First-principles data

Compound & Symmetry & Functional & Result \\
\hline
NaLa2TaO6 & P21/c & PET-OMat-S (machine-learned potential) & volume of the conventional unit cell (Z = 2) 285.2 Å³ \\
B1 strontium monoxide & - & LDA & volume of the unit cell (Z = 4) 131.0 Å³ \\
BaLaC$_4$ & No. 141 & r2SCAN & unit-cell volume 470.9 Å³; number of atoms in the cell 24 \\
Cd$_2$HgS$_2$Se & No. 156 & Stillinger-Weber (force field) & conventional cell volume 155.3 Å³; number of formula units Z 1 \\
Mg$_4$GeSiO$_8$ & No. 216 & rigid-ion Morse (force field) & cell volume V 562.2 Å³; number of formula units Z 4; volume per atom 10.04 Å³ \\
BeHgGe$_2$As$_4$ & No. 121 & HSE06 & cell volume V (Z = 2) 356.3 Å³ \\
GeSi$_3$ & No. 187 & PET-MAD-S 1.6 (machine-learned potential) & cell volume 166.2 Å³; number of formula units Z 2; volume per atom 20.77 Å³ \\
ZnY2SnN4 & I-42m & HSE06 & unit cell volume 253.3 Å³; number of atoms in the cell 16; volume per atom 15.83 Å³ \\
GeSiCSn & No. 156 & LDA & unit cell volume 66.36 Å³; number of atoms in the cell 4; volume per atom 16.59 Å³ \\
CuTiSbS$_4$ & No. 62 & r²SCAN+rVV10 & cell volume 559.2 Å³; number of atoms in the cell 28 \\
ordered In$_{0.6}$Ga$_{0.4}$As$_{0.8}$P$_{0.2}$ & No. 8 & r²SCAN+D3(BJ) & cell volume V 503.0 Å³; number of atoms in the cell 20 \\
Sc$_4$CuPd$_3$ & No. 123 & PBEsol & unit cell volume 137.5 Å³; number of atoms in the cell 8 \\
Li$_2$CaRu$_3$P$_3$ & No. 129 & r2SCAN & unit-cell volume 296.3 Å³; number of atoms in the cell 18 \\
CuBeAlO$_3$ & No. 166 & r2SCAN & unit-cell volume (hexagonal axes, 36 atoms) 317.2 Å³ \\
CdHfO$_3$ (cadmium hafnate) & No. 148 & SevenNet-l3i5 (machine-learned potential) & unit-cell volume (hexagonal axes) 407.6 Å³; number of atoms in the cell 30 \\
BaIn$_4$ & No. 139 & r2SCAN & unit cell volume 302.8 Å³; number of atoms in the cell 10 \\